Formula & Symmetry & Theory & Lowest Γ-point phonon frequency excluding acoustic modes (imaginary reported as negative) [cm^-1] & Linear CTE α_avg (300 K) [×10⁻⁶ K⁻¹] & Overall Grueneisen parameter (T = 300 K) & Isobaric heat capacity Cp at T = 300 K [J/(mol K)] & S at 298.15 K [J/(mol K)] \\
\hline
scandium(III) telluride (Sc2Te3) & No. 15 & PET-OMAD-S (machine-learned potential) & 41.34 & 16.34 & 1.409 & 122.50 & 203.60 \\